DFT results

hexagonal GaInLa in P6$_{3}$/mmc, #194, keeping the LaHgGa lattice by DFT-LDA -> calculated band gap E$_{g}$ 0.00 eV
In2TeSe in P-6m2 by HSE06+D3 -> calculated band gap E$_{g}$ 0.71 eV
fluorite-type Sn$_{2}$Pt in Fm$\bar{3}$m, #225, biaxial ε$_{∥}$ = +1.2%, (110) plane by HSE06 hybrid DFT -> calculated band gap E$_{g}$ 0.00 eV
BaIr4In2Ge4 in I-42m by r2SCAN meta-GGA -> calculated band gap E$_{g}$ 0.34 eV
TlCeBr4 in C2/c by HSE06 hybrid DFT -> calculated band gap E$_{g}$ 4.23 eV
orthorhombic MgNdCsTe$_{3}$ in Cmcm, #63 by HSE06 hybrid DFT (remark: 4f levels left out) -> calculated band gap E$_{g}$ 2.27 eV
rhombohedral Al$_{2}$GaBP$_{4}$ in R3m, #160, biaxial ε$_{∥}$ = +1.2%, (0001) plane by HSE06 hybrid DFT -> calculated band gap E$_{g}$ 1.68 eV
MgHf2Pt4Zn in R-3m by rev-vdW-DF2 -> calculated band gap E$_{g}$ 0.00 eV
monoclinic Fe$_{2}$CsP$_{6}$O$_{18}$ in C2/m, #12 by r2SCAN+U -> calculated band gap E$_{g}$ 0.00 eV
rhombohedral Au$_{2}$GeBi in R3m, #160 by r2SCAN meta-GGA -> calculated band gap E$_{g}$ 0.00 eV
Hf4GaAlN2 in P-6m2, on the lattice of Ti4GaAlN2 by r2SCAN meta-GGA -> calculated band gap E$_{g}$ 0.00 eV
orthorhombic CuRhLu$_{2}$Ge$_{4}$ in Amm2, #38, keeping the La$_{2}$RhCuGe$_{4}$ lattice by vdW-DF2 -> calculated band gap E$_{g}$ 0.00 eV
Rb2NaMgCl5 in Cmc21 by r2SCAN+rVV10 -> calculated band gap E$_{g}$ 5.12 eV
trigonal MoHfCN in P3m1, #156 by PBEsol+DMFT -> calculated band gap E$_{g}$ 0.00 eV
orthorhombic ZnRu$_{5}$Sc$_{6}$ in Immm, #71 by r2SCAN meta-GGA -> calculated band gap E$_{g}$ 0.00 eV
monoclinic Sn$_{3}$Pb$_{3}$SeTe$_{5}$ in P2/m, #10, (110) facet, slab thickness = 11.6 Å by DFT-LDA -> calculated band gap E$_{g}$ 0.25 eV
orthorhombic V$_{2}$Zr$_{2}$CN$_{3}$ in Cmmm, #65 by HISS -> calculated band gap E$_{g}$ 0.00 eV
monoclinic VTaO$_{4}$ in C2/m, #12 by GW (G0W0 from r2SCAN) -> calculated band gap E$_{g}$ 2.21 eV
monoclinic CrZnCsSe$_{3}$ in P2$_{1}$/m, #11 by HSE06 hybrid DFT -> calculated band gap E$_{g}$ 1.64 eV
Rb2LaCeS4 in P2/m by r2SCAN+rVV10 -> calculated band gap E$_{g}$ 0.86 eV
CdRh2In in Fm-3m by HISS -> calculated band gap E$_{g}$ 0.00 eV
monoclinic LiYbC$_{2}$O$_{6}$ in C2/c, #15 by r2SCAN meta-GGA -> calculated band gap E$_{g}$ 0.64 eV
orthorhombic RhPtNaO$_{4}$ in Imma, #74 by HSE06 hybrid DFT -> calculated band gap E$_{g}$ 2.84 eV
AgCrGeSe3 in Cmcm by HSE06 hybrid DFT -> calculated band gap E$_{g}$ 1.32 eV